Calculated properties

Li2Te (space group P63/mmc), (0001) surface; r2SCAN (remark: perhaps lowered by a distortion); surface energy: 0.19 J/m2
hexagonal NbMnSi(20-21) surface (space group P-62m, No. 189); r2SCAN; surface energy: 2.34 J/m2
rhombohedral ScZr3N4(01-18) surface (space group R-3m, No. 166); r2SCAN; surface energy: 1.56 J/m2
cubic Ni2GaO4(100) surface (space group Fd-3m, No. 227); r2SCAN; surface energy: 1.29 J/m2
monoclinic Fe3Rh4(11-2) surface (space group C2/m, No. 12); r2SCAN; surface energy: 2.19 J/m2
NASICON-type sodium zirconium phosphate(01-12) surface; r2SCAN; surface energy: 0.86 J/m2
YZrBi (space group P4/nmm), (100) surface, 4.3 Å film; r2SCAN; surface energy: 1.26 J/m2
monoclinic Co4Al13(010) surface (space group C2/m, No. 12), spin-restricted; r2SCAN; surface energy: 1.39 J/m2
orthorhombic GdHgCd2(110) surface (space group Cmcm, No. 63); r2SCAN (remark: perhaps lowered by a distortion); surface energy: 0.79 J/m2
delta3-molybdenum mononitride(30-31) surface; r2SCAN; surface energy: 2.48 J/m2
tetragonal Ba4HfAs4(210) surface (space group P42/nmc, No. 137), terminated by Ba (out of BaAs) over As (out of BaAs), Ba (out of BaAs), As (out of BaAs), Ba (out of BaAs), Hf, As (out of BaAs) and BaAs; r2SCAN+rVV10; surface energy: 0.59 J/m2
NaAsS2 (space group P21/c), (100) surface; r2SCAN; surface energy: 0.15 J/m2
monoclinic SrP2(21-1) surface (space group P21/c, No. 14); r2SCAN; surface energy: 0.67 J/m2
tetragonal AgCd2AlTe4(001) surface (space group I-42m, No. 121); r2SCAN+rVV10; surface energy: 0.44 J/m2
triclinic Ba2La2Ga9Al3Th2N18(1-10) surface (space group P1, No. 1); PBEsol; surface energy: 1.19 J/m2
monoclinic Zn2Sn2As3P(010) surface (space group C2, No. 5); r2SCAN+rVV10; surface energy: 0.95 J/m2
hexagonal HfTiN2(10-12) surface (space group P63/mmc, No. 194); r2SCAN; surface energy: 2.04 J/m2
orthorhombic MgSi2O5(001) surface (space group Cmcm, No. 63), slab thickness = 14.4 Å; SevenNet-l3i5+D3(BJ) (machine-learned potential); surface energy: 1.07 J/m2
monoclinic Ca4ScGa3O10(001) surface (space group P21/c, No. 14); r2SCAN; surface energy: 1.34 J/m2
BiAsTeSe2 (space group R3m), (0001) surface; r2SCAN+rVV10; surface energy: 0.19 J/m2
orthorhombic YNiGe(101) surface (space group Pnma, No. 62), terminated by Y2NiGe over NiGe; r2SCAN; surface energy: 1.17 J/m2
tetragonal Sr2CuGa7(100) surface (space group P-4m2, No. 115); r2SCAN; surface energy: 0.86 J/m2
tetragonal BaAl2Ge2(116) surface (space group I4/mmm, No. 139); r2SCAN; surface energy: 0.69 J/m2
monoclinic cerium carbodiimide (Ce2(CN2)3) (space group C2/m, No. 12), (100) surface; r2SCAN+rVV10; surface energy: 0.59 J/m2
rhombohedral BaRhPd7Bi24(11-20) surface (space group R3, No. 146); r2SCAN+rVV10; surface energy: 0.70 J/m2
orthorhombic BaCuGa2(001) surface (space group Cmcm, No. 63), slab thickness = 7.1 Å; HSE06 (remark: doubtful: it includes the strain energy of another functional's geometry); surface energy: 0.92 J/m2
monoclinic Hf2RuSi2(010) surface (space group C2/m, No. 12), slab thickness = 8.0 Å; optPBE-vdW (remark: doubtful: it includes the strain energy of another functional's geometry); surface energy: 2.45 J/m2
tetragonal Mg8NbPd40Sb7(110) surface (space group I4/mmm, No. 139); r2SCAN; surface energy: 1.39 J/m2
GeSi7 (space group P-43m), (100) surface; r2SCAN (remark: may be polar); surface energy: 1.41 J/m2
trigonal Hf2ZrC2N(11-20) surface (space group P-3m1, No. 164), slab thickness = 6.5 Å; PBEsol; surface energy: 3.47 J/m2
rhombohedral LaCrAs2(11-20) surface (space group R-3m, No. 166), slab thickness = 4.0 Å; HSE06 (remark: doubtful: it includes the strain energy of another functional's geometry); surface energy: 0.97 J/m2
cubic Ni3Al7(111) surface (space group Im-3m, No. 229), terminated by Al over Ni3Al3; r2SCAN; surface energy: 1.51 J/m2